First-principles data

[HSE06] Ag2In2Zr2Te3Se3 (Pm, #6) (remark: doubtful: it includes the strain energy of another functional's geometry): ΔE_mix vs. P21/m AgInZrTe3 and P21/m AgInZrSe3 = 27.86 meV per atom